{"formula": "V3NiP2", "sg": "No. 26", "xc": "r2SCAN", "main component Vzz of the EFG tensor at Ni [×10²¹ V/m²]": 2.13, "EFG asymmetry parameter η at the Ni site": 0.15, "abs(CQ) for Ni [MHz]": 8.35, "position of the highest-frequency peak in the nickel NQR spectrum [MHz]": 4.19}
{"formula": "Ba5O(PO4)3", "sg": "No. 176", "xc": "r2SCAN shifted to the HSE06 gap", "static refractive index n(0)": 1.66, "high-frequency relative permittivity": 2.75, "refractive index at a wavelength of 589 nm": 1.68, "double refraction at long wavelengths": 0.013, "Δn at 589 nm": 0.017, "Abbe no.": 39}
{"formula": "Co4Ga3Ge", "sg": "No. 123", "case": "-0.5% uniaxial strain along [110]", "xc": "HSE06", "DOS near EF (about ±0.2 eV) [states/eV per atom]": 0.316, "spin polarisation of the electronic states near the Fermi level [%]": -16.36, "maximum local spin moment [μB]": 1.077}
{"formula": "palladium diselenide(100)", "sg": "No. 15", "case": "Se-terminated, with Pd beneath", "xc": "r2SCAN", "mean of the two principal surface stresses (tension positive) [N/m]": 2.4}
{"formula": "NbSe", "sg": "P-6m2", "xc": "MACE-MPA-0 (machine-learned potential)", "lowest zone-center optical phonon frequency (negative if imaginary) [1/cm]": 182.7}
{"formula": "TaCu6Al5", "sg": "No. 65", "xc": "SCAN+rVV10", "theoretical electronic band gap [eV]": 0.00}
{"formula": "ScCu4Sn", "sg": "No. 216", "xc": "r2SCAN", "E_form [eV per atom]": -0.21}
{"formula": "Mo2S2SeTe", "sg": "Cm", "case": "+1% biaxial strain in the (100) plane", "xc": "rVV10", "lowest zone-center optical phonon frequency (negative if imaginary) [1/cm]": 100.6}